Computed values

crystal, symmetry, functional, result
Cu6 Ga6 Sc1, No. 71, r2SCAN, unscreened Drude plasma energy 5.44 eV; minimum unscreened plasma energy over polarizations 5.19 eV; ħω of the lowest plasmon 14.80 eV; localized surface plasmon resonance quality factor −ε1/ε2 at 633 nm 0.07; percentage of solar radiation absorbed by an opaque slab 35 %; luminous transmittance of a 10 nm thick film 18 %
TaNbSe4, C2/m, r²SCAN+rVV10, unscreened Drude plasma energy 4.15 eV; minimum unscreened plasma energy over polarizations 2.31 eV; ħω of the lowest plasmon 20.73 eV; localized surface plasmon resonance quality factor −ε1/ε2 at 633 nm 0.03; percentage of solar radiation absorbed by an opaque slab 55 %
Ba2Ag3Sn, Fmmm, r2SCAN, unscreened Drude plasma energy 2.41 eV; minimum unscreened plasma energy over polarizations 1.09 eV; ħω of the lowest plasmon 7.86 eV; localized surface plasmon resonance quality factor −ε1/ε2 at 633 nm 0.60; percentage of solar radiation absorbed by an opaque slab 44 %; luminous transmittance of a 10 nm thick film 43 %
Mg5 Rh6 Te1, No. 65, r2SCAN, unscreened Drude plasma energy 4.31 eV; minimum unscreened plasma energy over polarizations 4.16 eV; ħω of the lowest plasmon 16.93 eV; localized surface plasmon resonance quality factor −ε1/ε2 at 633 nm 0.12; percentage of solar radiation absorbed by an opaque slab 42 %; luminous transmittance of a 10 nm thick film 26 %
N6 W2 Y3, No. 139, r2SCAN, unscreened Drude plasma energy 3.66 eV; minimum unscreened plasma energy over polarizations 1.53 eV; ħω of the lowest plasmon 1.76 eV; optical transparency window width ΔE above the plasmon 0.00 eV; percentage of solar radiation absorbed by an opaque slab 58 %; luminous transmittance of a 10 nm thick film 68 %
Ga3 Si2 Sr3, No. 63, r2SCAN, unscreened Drude plasma energy 2.59 eV; minimum unscreened plasma energy over polarizations 1.32 eV; ħω of the lowest plasmon 12.40 eV; percentage of solar radiation absorbed by an opaque slab 54 %; luminous transmittance of a 10 nm thick film 30 %; width of the hyperbolic region 0.38 eV
YRu4P3, P4/mmm, r2SCAN, unscreened Drude plasma energy 4.59 eV; minimum unscreened plasma energy over polarizations 4.34 eV; ħω of the lowest plasmon 21.07 eV; percentage of solar radiation absorbed by an opaque slab 44 %; luminous transmittance of a 10 nm thick film 28 %; width of the hyperbolic region 0.00 eV
La2Ag3Al4Sn, P-4m2, r2SCAN, unscreened Drude plasma energy 4.33 eV; minimum unscreened plasma energy over polarizations 2.98 eV; ħω of the lowest plasmon 12.34 eV; localized surface plasmon resonance quality factor −ε1/ε2 at 633 nm 0.13; percentage of solar radiation absorbed by an opaque slab 42 %; luminous transmittance of a 10 nm thick film 22 %
Ca2 In1, No. 194, r2SCAN, unscreened Drude plasma energy 3.06 eV; minimum unscreened plasma energy over polarizations 2.42 eV; ħω of the lowest plasmon 10.56 eV; localized surface plasmon resonance quality factor −ε1/ε2 at 633 nm 0.51; percentage of solar radiation absorbed by an opaque slab 43 %; luminous transmittance of a 10 nm thick film 36 %
BaAuAlGe2, I4mm, r2SCAN, unscreened Drude plasma energy 5.54 eV; minimum unscreened plasma energy over polarizations 4.19 eV; ħω of the lowest plasmon 11.83 eV; localized surface plasmon resonance quality factor −ε1/ε2 at 633 nm 0.37; percentage of solar radiation absorbed by an opaque slab 38 %
Ir2 Se2 Y7, No. 44, r2SCAN, unscreened Drude plasma energy 1.45 eV; minimum unscreened plasma energy over polarizations 0.90 eV; ħω of the lowest plasmon 14.73 eV; percentage of solar radiation absorbed by an opaque slab 52 %; luminous transmittance of a 10 nm thick film 42 %; width of the hyperbolic region 0.00 eV
Cs2 F12 Hg3 Y1, No. 166, r2SCAN, unscreened Drude plasma energy 1.32 eV; minimum unscreened plasma energy over polarizations 0.04 eV; ħω of the lowest plasmon 1.25 eV; interband threshold energy Eib 0.45 eV; optical transparency window width ΔE above the plasmon 4.05 eV; percentage of solar radiation absorbed by an opaque slab 86 %
Ca2 Pd3 Sb1, No. 166, r2SCAN, unscreened Drude plasma energy 4.68 eV; minimum unscreened plasma energy over polarizations 3.89 eV; ħω of the lowest plasmon 10.01 eV; localized surface plasmon resonance quality factor −ε1/ε2 at 633 nm 0.46; percentage of solar radiation absorbed by an opaque slab 37 %; luminous transmittance of a 10 nm thick film 39 %
Cu6 P5 Sr2, No. 139, r2SCAN, unscreened Drude plasma energy 3.07 eV; minimum unscreened plasma energy over polarizations 2.68 eV; ħω of the lowest plasmon 16.53 eV; percentage of solar radiation absorbed by an opaque slab 58 %; luminous transmittance of a 10 nm thick film 33 %; width of the hyperbolic region 0.00 eV
Ge1 Mg1 Rh1, No. 129, r2SCAN, unscreened Drude plasma energy 4.66 eV; minimum unscreened plasma energy over polarizations 4.60 eV; ħω of the lowest plasmon 16.69 eV; percentage of solar radiation absorbed by an opaque slab 47 %; luminous transmittance of a 10 nm thick film 28 %; width of the hyperbolic region 0.00 eV
Ca1 In5 S8, No. 216, r²SCAN+rVV10, unscreened Drude plasma energy 2.53 eV; ħω of the lowest plasmon 1.10 eV; interband threshold energy Eib 0.40 eV; optical transparency window width ΔE above the plasmon 1.52 eV; percentage of solar radiation absorbed by an opaque slab 77 %; luminous transmittance of a 10 nm thick film 91 %
Rh2 Sn1 Sr1, No. 194, r2SCAN, unscreened Drude plasma energy 3.74 eV; minimum unscreened plasma energy over polarizations 2.99 eV; ħω of the lowest plasmon 11.69 eV; localized surface plasmon resonance quality factor −ε1/ε2 at 633 nm 0.31; percentage of solar radiation absorbed by an opaque slab 45 %; luminous transmittance of a 10 nm thick film 40 %
Pt1 Sb1 Sn1, No. 14, r2SCAN, unscreened Drude plasma energy 4.63 eV; minimum unscreened plasma energy over polarizations 3.18 eV; ħω of the lowest plasmon 15.29 eV; percentage of solar radiation absorbed by an opaque slab 45 %; luminous transmittance of a 10 nm thick film 19 %; width of the hyperbolic region 0.17 eV
Pd2 Sc1 Zn10, No. 69, r2SCAN, unscreened Drude plasma energy 5.41 eV; minimum unscreened plasma energy over polarizations 5.29 eV; ħω of the lowest plasmon 12.05 eV; localized surface plasmon resonance quality factor −ε1/ε2 at 633 nm 0.61; percentage of solar radiation absorbed by an opaque slab 29 %; luminous transmittance of a 10 nm thick film 28 %
La5 Mg1 S8, No. 82, r2SCAN, unscreened Drude plasma energy 1.38 eV; minimum unscreened plasma energy over polarizations 1.11 eV; ħω of the lowest plasmon 15.59 eV; percentage of solar radiation absorbed by an opaque slab 78 %; luminous transmittance of a 10 nm thick film 82 %; width of the hyperbolic region 0.00 eV
Y3RhGa3Ge2, P-62m, r2SCAN, unscreened Drude plasma energy 2.92 eV; minimum unscreened plasma energy over polarizations 2.75 eV; ħω of the lowest plasmon 14.94 eV; percentage of solar radiation absorbed by an opaque slab 49 %; luminous transmittance of a 10 nm thick film 20 %; width of the hyperbolic region 0.00 eV
Al7 Ga12 Mg1, No. 148, r2SCAN, unscreened Drude plasma energy 6.29 eV; minimum unscreened plasma energy over polarizations 6.19 eV; ħω of the lowest plasmon 14.15 eV; localized surface plasmon resonance quality factor −ε1/ε2 at 633 nm 1.8; percentage of solar radiation absorbed by an opaque slab 12 %; luminous transmittance of a 10 nm thick film 9 %
D019 Co3Pt, P63/mmc, r2SCAN, unscreened Drude plasma energy 5.72 eV; minimum unscreened plasma energy over polarizations 5.42 eV; localized surface plasmon resonance quality factor −ε1/ε2 at 633 nm 0.33; percentage of solar radiation absorbed by an opaque slab 31 %; luminous transmittance of a 10 nm thick film 12 %; width of the hyperbolic region 0.00 eV
MnCo2Zn2, R-3m, r2SCAN, unscreened Drude plasma energy 6.05 eV; minimum unscreened plasma energy over polarizations 5.69 eV; ħω of the lowest plasmon 14.61 eV; percentage of solar radiation absorbed by an opaque slab 41 %; luminous transmittance of a 10 nm thick film 29 %; width of the hyperbolic region 0.00 eV